Formula & Symmetry & measured & Method & Result \\
\hline
NpPO4Cl & C2/m, no. 12 & - & r2SCAN shifted to the HSE06 gap & b-axis refractive index at 589 nm 1.84; refractive index at 589 nm for light polarized nearly perpendicular to the ab plane 1.92; refractive index at 589 nm for light polarized at 7° to a 2.02 \\
C5H7ClNO4PZn & P21/c & - & r2SCAN+rVV10 shifted to the HSE06 gap & refractive index (589 nm, 50° from c) 1.59; b-axis refractive index at 589 nm 1.74; refractive index at 589 nm for light polarized at 32° to a 1.78 \\
RbPaVO4 & Imma & - & r2SCAN+U shifted to the HSE06 gap & refractive index along the a axis at 589 nm 1.92; b-axis refractive index at 589 nm 2.09; refractive index n in the crystallographic c direction at λ = 589 nm 2.07 \\
HfHSeI & R3m, no. 160 & - & r2SCAN+rVV10 shifted to the HSE06 gap & ordinary-ray index of refraction at a wavelength of 589 nm 3.10; refractive index n in the crystallographic c direction at λ = 589 nm 2.89 \\
K2TiSi6O15 & P21 & K2TiSi6O15 (davanite, P-1): refractive index = 1.623 (at 589 nm, least principal value) & r2SCAN shifted to the HSE06 gap & refractive index at 589 nm for light polarized at 5° to a 1.61; b-axis refractive index at 589 nm 1.62; refractive index at 589 nm for light polarized nearly perpendicular to the ab plane 1.63 \\
MoGaO4F & P4/nmm, no. 129 & - & r2SCAN shifted to the HSE06 gap & ordinary-ray index of refraction at a wavelength of 589 nm 2.02; refractive index n in the crystallographic c direction at λ = 589 nm 1.91 \\
TlCsIBr & R3m, no. 160 & - & r2SCAN+rVV10 shifted to the HSE06 gap & ordinary-ray index of refraction at a wavelength of 589 nm 2.00; refractive index n in the crystallographic c direction at λ = 589 nm 2.03 \\
Bi3AsS6 & Cmc21 & - & r2SCAN shifted to the HSE06 gap+SOC & refractive index along the a axis at 589 nm 4.29; b-axis refractive index at 589 nm 4.21; refractive index n in the crystallographic c direction at λ = 589 nm 4.40 \\
VBaLiF6 & C2, no. 5 & - & r2SCAN+U shifted to the HSE06 gap & refractive index at 589 nm for light polarized at 15° to a 1.47; b-axis refractive index at 589 nm 1.48; refractive index (589 nm, 15° from c) 1.49 \\
Fr2TlAs & Amm2 & - & r2SCAN+rVV10 shifted to the HSE06 gap & refractive index along the a axis at 589 nm 2.92; b-axis refractive index at 589 nm 2.51; refractive index n in the crystallographic c direction at λ = 589 nm 3.02 \\
CsCeCu2Cl8 & C2/m & - & r2SCAN+U shifted to the HSE06 gap & refractive index at 589 nm for light polarized at 19° to a 1.70; refractive index (589 nm, 33° from c) 1.83; principal refractive index at 589 nm (30° from b) 2.65 \\
Sr2TbPaP4 & P2/m & - & r2SCAN+rVV10 shifted to the HSE06 gap & refractive index at 589 nm normal to the ab plane 3.22; b-axis refractive index at 589 nm 3.65; refractive index along the a axis at 589 nm 3.81 \\
SrBaOSe & Pca2_1, no. 29 & - & r2SCAN+rVV10 shifted to the HSE06 gap & refractive index along the a axis at 589 nm 2.08; b-axis refractive index at 589 nm 2.10; refractive index n in the crystallographic c direction at λ = 589 nm 2.09 \\
C6H10O & P2_12_12_1, no. 19 & - & r2SCAN+rVV10 shifted to the HSE06 gap & refractive index along the a axis at 589 nm 1.62; b-axis refractive index at 589 nm 1.64; refractive index n in the crystallographic c direction at λ = 589 nm 1.57 \\
V5KS8 & Cm, no. 8 & - & r2SCAN shifted to the HSE06 gap & b-axis refractive index at 589 nm 3.09; refractive index (589 nm, 37° from c) 3.08; refractive index at 589 nm for light polarized at 52° to a 3.68 \\
Cd3(C4O4)2(OH)2 & C2/m, no. 12 & - & r2SCAN+rVV10 shifted to the HSE06 gap & refractive index (589 nm, 26° from c) 1.62; refractive index at 589 nm for light polarized at 53° to a 2.12; b-axis refractive index at 589 nm 2.13 \\
AlTaP2O12S & Cc, no. 9 & - & r2SCAN shifted to the HSE06 gap & refractive index (589 nm, 4° from c) 1.67; b-axis refractive index at 589 nm 1.69; n(589 nm) nearly ⊥ bc 1.71 \\
Be2YCsBr8 & R-3, no. 148 & - & r2SCAN+rVV10 shifted to the HSE06 gap & ordinary-ray index of refraction at a wavelength of 589 nm 1.88; refractive index n in the crystallographic c direction at λ = 589 nm 1.89 \\
C2H4N2O4 & P-1, no. 2 & - & r2SCAN+rVV10 shifted to the HSE06 gap & principal refractive index at 589 nm (41° from b) 1.40; refractive index (589 nm, 19° from c) 1.73; refractive index at 589 nm for light polarized at 50° to a 1.76 \\
PbZnCs2 & Cmcm, no. 63 & - & r2SCAN shifted to the HSE06 gap+SOC & refractive index along the a axis at 589 nm 2.60; b-axis refractive index at 589 nm 3.29; refractive index n in the crystallographic c direction at λ = 589 nm 2.63 \\
Sn3SrI8 & R-3m, no. 166 & - & r2SCAN+rVV10 shifted to the HSE06 gap & ordinary-ray index of refraction at a wavelength of 589 nm 2.64; refractive index n in the crystallographic c direction at λ = 589 nm 2.57 \\
ZrY2Rb2Se6 & C2/m, no. 12 & - & r2SCAN+rVV10 shifted to the HSE06 gap & refractive index at 589 nm normal to the ab plane 2.38; refractive index along the a axis at 589 nm 2.69; b-axis refractive index at 589 nm 2.70 \\
NiZr2S4 & Cm & - & r2SCAN shifted to the HSE06 gap & refractive index at 589 nm for light polarized at 11° to a 3.36; b-axis refractive index at 589 nm 3.78; refractive index (589 nm, 17° from c) 3.89 \\
CuAs2 & P21/c & - & r2SCAN shifted to the HSE06 gap & refractive index (589 nm, 42° from c) 4.69; refractive index at 589 nm for light polarized at 20° to a 5.09; b-axis refractive index at 589 nm 5.55 \\